Simulation summary

With r2SCAN, we obtain for Nb4O5 in Cmmm a shear modulus of 116 GPa and a Young's modulus of 297 GPa.
With HSE06, we obtain for LuRuO4 in P2_1/c a theoretical least direct gap of 1.90 eV.
Calculations on Ti2(SO4)3 in P-1 with r2SCAN+U yield a vibrational free energy (50 K) of 96 meV/atom, a vibrational free energy (100 K) of 94 meV/atom, a vibrational free energy (200 K) of 86 meV/atom, a vibrational free energy (298 K) of 72 meV/atom, a vibrational free energy (600 K) of -3 meV/atom and a vibrational free energy (1000 K) of -152 meV/atom.
Calculations on K3TlPu2Se6 in C2/m with r2SCAN+rVV10 yield a nearest neighbours (Pu–Se) of 2.84 Å, a nearest neighbours (K–Se) of 3.14 Å and a nearest neighbours (Tl–Se) of 3.16 Å.
Calculations on Na2ReBr6 in R-3 with r2SCAN+rVV10 yield a volume of 28 Å³/atom.
With r2SCAN, we obtain for CaAgSn2 in Cmcm a wavelength (dip in reflectance) of 550 nm and a reflectance (dip in reflectance) of 47 %.
With r2SCAN, we obtain for Yb(CO3)(OH) in P2_12_12_1 an energy above hull of 0.0 meV/atom, a cohesive energy of 5.49 eV/atom, a density of 5.95 g/cm³ and a formation energy with spin-orbit coupling of -2.168 eV/atom.
With r2SCAN, we obtain for RbNa2AlF6 in P2_1/c an electron effective mass of 0.56 m_e.
With r2SCAN+rVV10 shifted to the HSE06 gap, we obtain for Rb2CePd3S6 in Fmmm a theoretical onset above band gap of 0.08 eV, an onset of direct absorption at 10 per μm of 2.03 eV, a direct absorption at 589 nm of 15 per μm and an efficiency of an ideal solar cell 0.5 μm thick by direct absorption of 24.9 %.
Calculations on a P6_3/mmc InSe(0001)/C2/m BiSe2(10-1) junction with r2SCAN+rVV10 yield a work of separation of 0.20 J/m², a shortest distance across of 3.10 Å and an interface dipole of -0.34 eV.
Calculations on dilute-limit P incorporation in BaNi2Si in Pmmn with r2SCAN (remark: it replaces Si; with a chemical potential of -1.82 eV for the replaced atom) yield a heat of solution from its element of -2.42 eV.
With r2SCAN+rVV10, we obtain for CsSr2Cl5 in Immm a field gradient Vzz (Cs) of -5.62 ×10²¹ V/m², a field gradient's asymmetry (Cs) of 0.50, a quadrupole coupling size (Cs) of 0.466 MHz, a highest NQR line (Cs) of 0.097 MHz, a field gradient Vzz (Sr) of -2.39 ×10²¹ V/m² and a field gradient's asymmetry (Sr) of 0.26.
With HSE06, we obtain for Ge vacancy in rutile GeO2 in P42/mnm (remark: v_Ge(0) can rearrange into a lower defect; the host may rearrange around v_Ge(0); the host may rearrange around v_Ge(-1); v_Ge can rearrange into a lower defect) a transition level above valence band (0/-1) of 1.70 eV and a transition level below conduction band (0/-1) of 2.04 eV.
Calculations on Y2Cu3Ga5 in Ibam with r2SCAN yield an electrons per atom (filled shells, Y 4d) of 2.1, a band centre from the Fermi level (filled shells, Y 4d) of -2.35 eV, an electrons per atom (filled shells, Cu 3d) of 9.7, a band centre from the Fermi level (filled shells, Cu 3d) of -3.55 eV, an electrons per atom (filled shells, Ga 4s) of 1.1 and a band centre from the Fermi level (filled shells, Ga 4s) of -6.76 eV.
With r2SCAN+rVV10, we obtain for the (110) facet of SiTe2 in Ibam (Te-terminated, with Te and 2 Si beneath) a surface energy of 0.1 J/m2.
Calculations on AgZn3 in Cmcm with r2SCAN yield a field gradient Vzz (Ag) of -1.27 ×10²¹ V/m² and a field gradient's asymmetry (Ag) of 0.03.
Calculations on UHO in F-43m with r2SCAN yield a unscreened plasma energy of free electrons of 1.31 eV, a lowest plasmon of 14.53 eV, a sunlight absorbed by an opaque piece of 67 %, a daylight through a 10 nm film of 60 % and a mean interband ε2 from 800 to 2500 nm of 15.
Calculations on La2AgInS5 in Cmc2_1 with r2SCAN yield a formation energy of -1.6 eV/atom.
Calculations on F-43m AlSb(110) with a R-3m Bi(01-12) overlayer with r2SCAN+rVV10 with HSE06 band edges (remark: this method failed a lab check: a barrier's change between two metals on one substrate) yield an electron barrier of 1.11 eV and a hole barrier of 0.448 eV.
With Slack's formula on r2SCAN's elastic constants, we obtain for layered LiNbO2 a lattice thermal conductivity at 300 K by Slack's formula of 28.2 W/(m K).
With HSE06, we obtain for MnRuNiAl in F-43m (+1.5% uniaxial strain along [001]) a density of states within about 0.2 eV of the Fermi level of 0.352 states/eV per atom, a spin polarisation near the Fermi level of 26.04 %, a largest spin moment on one atom of 3.995 μB, an energy relative to the unstrained cell of 1.700 meV/atom and a uniaxial stress, positive in tension of 2.745 GPa.
With r2SCAN+rVV10 shifted to the HSE06 gap, we obtain for UTa2OS6Cl6 in P-1 a refractive index at 589 nm (at 28° from b) of 2.07, a refractive index at 589 nm (at 30° from a) of 2.12 and a refractive index at 589 nm (at 40° from c) of 2.14.
With r2SCAN, we obtain for LiSrB3S6 in Cc a strongest infrared line of 872 cm-1, a strongest infrared line's intensity of 815 km/mol, a total infrared intensity of 4715 km/mol and a highest polar longitudinal frequency of 964 cm-1.
Calculations on Sc2CrNpO8 in Cmmm with r2SCAN yield a theoretical least direct gap of 0.71 eV and a theoretical band gap with spin-orbit coupling of 0.67 eV.